CsLiSO3·2H2O (Cm)
functional: DFT-r2SCAN
frequency of the most intense Raman mode: 3435 1/cm
percent of the area under the Raman spectrum due to the strongest band: 19
absolute Raman scattering efficiency of the strongest line: 39 ×10⁻⁹ per cm per sr
total Raman efficiency S_tot: 210 ×10⁻⁹ per cm per sr
mean optical dielectric constant: 2.39

WZn2CaN4 (Pmn2_1, No. 31)
functional: DFT-r2SCAN
frequency of the most intense Raman mode: 911 1/cm
percent of the area under the Raman spectrum due to the strongest band: 44
absolute Raman scattering efficiency of the strongest line: 710 ×10⁻⁹ per cm per sr
total Raman efficiency S_tot: 1600 ×10⁻⁹ per cm per sr
mean optical dielectric constant: 5.89

CdGaAsS (R3m)
functional: DFT-r2SCAN
frequency of the most intense Raman mode: 257 1/cm
percent of the area under the Raman spectrum due to the strongest band: 60
absolute Raman scattering efficiency of the strongest line: 2600 ×10⁻⁹ per cm per sr
total Raman efficiency S_tot: 4300 ×10⁻⁹ per cm per sr
mean optical dielectric constant: 8.44

InAgGeSe4 (I-4, No. 82)
functional: r2SCAN+rVV10 and r2SCAN
frequency of the most intense Raman mode: 170 1/cm
percent of the area under the Raman spectrum due to the strongest band: 54
absolute Raman scattering efficiency of the strongest line: 5800 ×10⁻⁹ per cm per sr
total Raman efficiency S_tot: 11000 ×10⁻⁹ per cm per sr
mean optical dielectric constant: 7.09

GaY3O6 (Cmc2_1, No. 36)
functional: DFT-r2SCAN
frequency of the most intense Raman mode: 648 1/cm
percent of the area under the Raman spectrum due to the strongest band: 16
absolute Raman scattering efficiency of the strongest line: 42 ×10⁻⁹ per cm per sr
total Raman efficiency S_tot: 260 ×10⁻⁹ per cm per sr
mean optical dielectric constant: 3.84

delafossite InAgO2 (R-3m, No. 166)
functional: DFT-r2SCAN
frequency of the most intense Raman mode: 611 1/cm
percent of the area under the Raman spectrum due to the strongest band: 81
absolute Raman scattering efficiency of the strongest line: 46 ×10⁻⁹ per cm per sr
total Raman efficiency S_tot: 57 ×10⁻⁹ per cm per sr
mean optical dielectric constant: 5.08

KSb4F13 (I-4, No. 82)
functional: DFT-r2SCAN
frequency of the most intense Raman mode: 532 1/cm
percent of the area under the Raman spectrum due to the strongest band: 17
absolute Raman scattering efficiency of the strongest line: 78 ×10⁻⁹ per cm per sr
total Raman efficiency S_tot: 470 ×10⁻⁹ per cm per sr
mean optical dielectric constant: 2.58

BiMg2O2(PO4) (Pnma)
functional: DFT-r2SCAN
frequency of the most intense Raman mode: 146 1/cm
percent of the area under the Raman spectrum due to the strongest band: 23
absolute Raman scattering efficiency of the strongest line: 100 ×10⁻⁹ per cm per sr
total Raman efficiency S_tot: 430 ×10⁻⁹ per cm per sr
mean optical dielectric constant: 3.31